DFT results

According to r2SCAN+SOC, free holes in Cu₂CdIn₂Se₅ [Cm] (remark: The undoped crystal's own electrons and holes change the coefficient by 10 μV/K or more up to 10¹⁹ per cm³ at 300 K, up to 10²⁰ at 600 K and up to 10²⁰ at 900 K, and the second set's often at heavier doping and lower temperature too. Those values, of which some even have their sign reversed, hang on the gap, and on giving electrons and holes the same relaxation time. r2SCAN can close a real gap. HSE06 gives these bands a gap of 0.58 eV) has a Seebeck coefficient at 300 K (doping 1e+18 per cm³) of -16 μV/K, a Seebeck coefficient at 300 K (doping 1e+19 per cm³) of 115 μV/K, a Seebeck coefficient at 300 K (doping 1e+20 per cm³) of 108 μV/K and a Seebeck coefficient at 300 K (doping 1e+21 per cm³) of 42 μV/K. According to r2SCAN+SOC, n-type conduction in Pd₅SnSi [P4/mmm] (remark: The undoped crystal's own electrons and holes change the coefficient by 10 μV/K or more up to 10²¹ per cm³ at 300 K, up to 10²¹ at 600 K and up to 10²¹ at 900 K, and the second set's often at heavier doping and lower temperature too. Those values, of which some even have their sign reversed, hang on the overlap, and on giving electrons and holes the same relaxation time) has a Seebeck coefficient at 300 K (doping 1e+18 per cm³) of 4 μV/K, a Seebeck coefficient at 300 K (doping 1e+19 per cm³) of 4 μV/K, a Seebeck coefficient at 300 K (doping 1e+20 per cm³) of 3 μV/K and a Seebeck coefficient at 300 K (doping 1e+21 per cm³) of -1 μV/K. According to HSE06+SOC, n-type conduction in ordered Cd₀.₅Zn₀.₅Te [P4̄m2] has a Seebeck coefficient at 300 K (doping 1e+18 per cm³) of -215 μV/K and a Seebeck coefficient at 300 K (doping 1e+19 per cm³) of -72 μV/K. At the r2SCAN+SOC level, free holes in K₃Cu₃As₂ [R3̄m] (remark: The undoped crystal's own electrons and holes change the coefficient by 10 μV/K or more up to 10¹⁸ per cm³ at 900 K, and the second set's often at heavier doping and lower temperature too. Those values hang on the gap, and on giving electrons and holes the same relaxation time. r2SCAN usually makes a gap too narrow. HSE06 gives these bands a gap of 2.04 eV) shows a Seebeck coefficient at 300 K (doping 1e+18 per cm³) of 576 μV/K, a Seebeck coefficient at 300 K (doping 1e+19 per cm³) of 382 μV/K, a Seebeck coefficient at 300 K (doping 1e+20 per cm³) of 213 μV/K and a Seebeck coefficient at 300 K (doping 1e+21 per cm³) of 112 μV/K. According to HSE06+SOC, electrons in La3Cu3Sb4 [I-43d] has a Seebeck coefficient at 300 K (doping 1e+18 per cm³) of -368 μV/K, a Seebeck coefficient at 300 K (doping 1e+19 per cm³) of -182 μV/K and a Seebeck coefficient at 300 K (doping 1e+20 per cm³) of -56 μV/K. According to r2SCAN+SOC, n-type conduction in MgAl₄O₇ [C2/c] has a Seebeck coefficient at 300 K (doping 1e+18 per cm³) of -379 μV/K, a Seebeck coefficient at 300 K (doping 1e+19 per cm³) of -191 μV/K and a Seebeck coefficient at 300 K (doping 1e+20 per cm³) of -57 μV/K. According to r2SCAN+SOC, n-type conduction in Ba₂AlH₇ [C2/c] has a Seebeck coefficient at 300 K (doping 1e+18 per cm³) of -608 μV/K, a Seebeck coefficient at 300 K (doping 1e+19 per cm³) of -410 μV/K, a Seebeck coefficient at 300 K (doping 1e+20 per cm³) of -218 μV/K and a Seebeck coefficient at 300 K (doping 1e+21 per cm³) of -63 μV/K. According to r2SCAN+SOC, n-type conduction in Ag₃AsO₄ [P4̄3n] (remark: The undoped crystal's own electrons and holes change the coefficient by 10 μV/K or more up to 10¹⁹ per cm³ at 300 K, up to 10¹⁹ at 600 K and up to 10²⁰ at 900 K, and the second set's often at heavier doping and lower temperature too. Those values hang on the gap, and on giving electrons and holes the same relaxation time. r2SCAN usually makes a gap too narrow. HSE06 gives these bands a gap of 1.23 eV) has a Seebeck coefficient at 300 K (doping 1e+18 per cm³) of -104 μV/K, a Seebeck coefficient at 300 K (doping 1e+19 per cm³) of -123 μV/K and a Seebeck coefficient at 300 K (doping 1e+20 per cm³) of -43 μV/K. At the r2SCAN+SOC level, n-type conduction in Ba₂SrWO₆ [C2/m] shows a Seebeck coefficient at 300 K (doping 1e+18 per cm³) of -532 μV/K, a Seebeck coefficient at 300 K (doping 1e+19 per cm³) of -338 μV/K, a Seebeck coefficient at 300 K (doping 1e+20 per cm³) of -176 μV/K and a Seebeck coefficient at 300 K (doping 1e+21 per cm³) of -66 μV/K. At the HSE06+SOC level, n-type conduction in PtSnS [Pca2₁] shows a Seebeck coefficient at 300 K (doping 1e+18 per cm³) of -401 μV/K, a Seebeck coefficient at 300 K (doping 1e+19 per cm³) of -222 μV/K, a Seebeck coefficient at 300 K (doping 1e+20 per cm³) of -99 μV/K and a Seebeck coefficient at 300 K (doping 1e+21 per cm³) of -38 μV/K. At the HSE06+SOC level, free holes in Ag₂CdSiSeS₃ [Cm] shows a Seebeck coefficient at 300 K (doping 1e+18 per cm³) of 590 μV/K, a Seebeck coefficient at 300 K (doping 1e+19 per cm³) of 392 μV/K, a Seebeck coefficient at 300 K (doping 1e+20 per cm³) of 198 μV/K and a Seebeck coefficient at 300 K (doping 1e+21 per cm³) of 55 μV/K. According to HSE06, n-type conduction in TlNdS₂ [R3̄m] has a Seebeck coefficient at 300 K (doping 1e+18 per cm³) of -625 μV/K, a Seebeck coefficient at 300 K (doping 1e+19 per cm³) of -428 μV/K, a Seebeck coefficient at 300 K (doping 1e+20 per cm³) of -236 μV/K and a Seebeck coefficient at 300 K (doping 1e+21 per cm³) of -79 μV/K.